{"compound": "trigonal Se", "space_group": "P3121", "method": "vdW-DF2", "cell volume [Å³]": 88.35, "number of atoms in the cell": 3}
{"compound": "vanadium tungsten aluminum carbide (V3WAl2C2)", "space_group": "P3m1", "method": "r2SCAN", "cell volume (Z = 1) [Å³]": 97.56}
{"compound": "ZnPbSeTe", "space_group": "P3m1", "method": "PBEsol", "unit cell volume [Å³]": 389.9, "number of formula units Z": 3}
{"compound": "titanium aluminum carbide (Ti3AlC)", "space_group": "Pm-3m", "method": "optB88-vdW", "unit cell volume [Å³]": 72.74, "number of atoms in the cell": 5}
{"compound": "lanthanum ruthenium antimonide (LaRu2Sb2)", "space_group": "I4/mmm", "method": "WC", "unit cell volume [Å³]": 219.3, "number of atoms in the cell": 10}
{"compound": "B2Te5", "space_group": "I4/m", "method": "r2SCAN", "unit cell volume (14 atoms) [Å³]": 382.6}
{"compound": "Ba-Mg-Al compound BaMg4Al", "space_group": "Pmma", "method": "r2SCAN", "cell volume V (12 atoms) [Å³]": 336.1}
{"compound": "Rh-Cu compound RhCu3", "space_group": "Cmme", "method": "PBEsol", "unit cell volume (16 atoms) [Å³]": 197.4}
{"compound": "radium iodide (RaI4)", "space_group": "P-1", "method": "PET-MAD-S 1.6 (machine-learned potential)", "cell volume V (Z = 2) [Å³]": 445.3}
{"compound": "Ba-Hf-Sn compound BaHf5Sn3", "space_group": "Cmcm", "method": "r2SCAN", "volume of the conventional unit cell (144 atoms) [Å³]": 3826}
{"compound": "Cu-Ga compound Cu8Ga", "space_group": "I4/mmm", "method": "HSE06", "volume of the unit cell (18 atoms) [Å³]": 220.8}
{"compound": "Ir-Co-Ni-Pt compound Ir4Co8NiPt", "space_group": "C2", "method": "r2SCAN", "volume of the conventional unit cell [Å³]": 349.7, "number of atoms in the cell": 28}
{"compound": "B2 FeCo", "space_group": "Pm-3m", "method": "PET-OMat-S (machine-learned potential)", "cell volume V (2 atoms) [Å³]": 22.95}
{"compound": "NaBiGa2O6", "space_group": "R3", "method": "r2SCAN", "unit cell volume (hexagonal axes, 30 atoms) [Å³]": 338.4}
{"compound": "BaV2O6·H2O", "space_group": "P2_12_12_1", "method": "PBE0", "volume of the conventional unit cell (Z = 4) [Å³]": 672.0, "volume per atom [Å³]": 14.00}
{"compound": "lanthanum iridium germanide (LaIrGe3)", "space_group": "I4mm", "method": "PBEsol", "volume of the unit cell [Å³]": 195.7, "number of formula units Z": 2}
{"compound": "Zr3NiAuCuAl3", "space_group": "P-6", "method": "EAM (force field)", "volume of the conventional unit cell [Å³]": 159.5, "number of atoms in the cell": 9}
{"compound": "Co-Ru compound CoRu", "space_group": "Pm-3m", "method": "PBEsol", "unit cell volume (2 atoms) [Å³]": 23.98}
{"compound": "rhombohedral Sb", "space_group": "R-3m", "method": "PBE", "volume of the conventional unit cell (hexagonal axes, 6 atoms) [Å³]": 190.6}
{"compound": "W3TeO12", "space_group": "P1", "method": "r2SCAN+rVV10", "unit cell volume [Å³]": 195.8, "number of formula units Z": 1, "volume per atom [Å³]": 12.24}
{"compound": "Cs2CaICl3", "space_group": "Immm", "method": "PET-MAD-S 1.6 (machine-learned potential)", "cell volume V [Å³]": 575.4, "number of formula units Z": 2}
{"compound": "MoFeCoPb", "space_group": "F-43m", "method": "r2SCAN+rVV10", "volume of the conventional unit cell (Z = 4) [Å³]": 232.8}
{"compound": "Ag-Cu-Ni-Sn compound AgCuNiSn", "space_group": "F-43m", "method": "PBEsol", "cell volume [Å³]": 237.2, "number of formula units Z": 4}
{"compound": "Co2Ni3Si10", "space_group": "C2/m", "method": "GFN1-xTB (tight binding)", "conventional cell volume [Å³]": 429.3, "number of atoms in the cell": 30, "volume per atom [Å³]": 14.31}
{"compound": "CaPtSn", "space_group": "P4/nmm", "method": "HISS", "unit cell volume [Å³]": 147.1, "number of atoms in the cell": 6}
{"compound": "magnesium peroxide", "space_group": "Pa-3", "method": "PBEsol", "unit-cell volume (Z = 4) [Å³]": 113.1}
{"compound": "chromium tin telluride (CrSn15Te16)", "space_group": "Im-3m", "method": "r2SCAN+rVV10", "unit-cell volume (Z = 2) [Å³]": 1992}
{"compound": "TiPd2", "space_group": "I4/mmm", "method": "MACE-MPA-0 (machine-learned potential)", "conventional cell volume [Å³]": 93.91, "number of atoms in the cell": 6, "volume per atom [Å³]": 15.65}
{"compound": "Ba4As2Se", "space_group": "Fd-3m", "method": "PBEsol+D3(BJ)", "volume of the conventional unit cell [Å³]": 2348, "number of formula units Z": 8, "volume per atom [Å³]": 41.94}
{"compound": "Ti-Fe-Co compound Ti2FeCo", "space_group": "P4/mmm", "method": "PBE", "cell volume V (4 atoms) [Å³]": 52.39}
{"compound": "Sc5PBi3As", "space_group": "Imm2", "method": "r2SCAN", "unit cell volume [Å³]": 482.0, "number of formula units Z": 2, "volume per atom [Å³]": 24.10}
{"compound": "Cs2AsNO6", "space_group": "Pmm2", "method": "SevenNet-l3i5 (machine-learned potential)", "conventional cell volume (Z = 1) [Å³]": 208.1}